Computed values

Q: What does r2SCAN meta-GGA give for AgCuHgSiTe₄ (space group I4̄)?
A: The net magnetization is 0.00 μ_B/atom.

Q: What does r2SCAN meta-GGA give for V2Cu (space group P21/m)?
A: The DOS at EF is 0.64 per eV per atom.

Q: What does r2SCAN+rVV10 give for C₁₂H₁₀MgO₅S (space group C2/c)?
A: The S quadrupolar coupling constant CQ (absolute value) is 4.55 MHz and the position of the highest-frequency peak in the sulfur NQR spectrum is 2.45 MHz.

Q: What does r2SCAN meta-GGA give for K₃NaN₄Br₂ (space group Cm)?
A: The V/N is 23.6 A^3/atom.

Task: estimate the r2SCAN meta-GGA result for Co3In2S2 (space group R-3m).
Answer: cobalt phonon band centre 210 1/cm, indium phonon band centre 108 1/cm and sulfur phonon band centre 301 1/cm

Q: What does r2SCAN meta-GGA give for NbNi12Zn3 (space group P4/mmm)?
A: The average Bader volume per Nb atom is 11.9 Å3, the average Bader volume per Ni atom is 11.4 Å3 and the average Bader volume per Zn atom is 10.5 Å3.

Task: estimate the HSE06 + SOC result for AsTeSe3 (space group P21/m).
Answer: Seebeck coeff. (intrinsic, 3rd most conductive direction, 300 K) 3 μV K⁻¹, Seebeck coeff. (intrinsic, 3rd most conductive direction, 600 K) 3 μV K⁻¹ and Seebeck coeff. (intrinsic, 3rd most conductive direction, 900 K) 7 μV K⁻¹

Task: estimate the BLYP+U result for CaZnSiTe4 (space group I-4) (remark: doubtful: it includes the strain energy of another functional's geometry).
Answer: E_mix (ref. Ca₂SiTe₄ and Zn₂SiTe₄, both I4̄2m) 10.51 meV atom⁻¹